Computed values

Hg$_3$MnSe$_4$ in P$\bar{4}$3m | N12 | volume 27.8 Å³/atom
SrGeAs$_2$O$_8$ in C2/m | CHGNet 0.3.0 (machine-learned potential) | volume 13.8 Å³/atom